First-principles data

According to DFT-r2SCAN, Cd5HgO6 [C2/m, monoclinic] has a net moment per formula unit of 0.00 μB.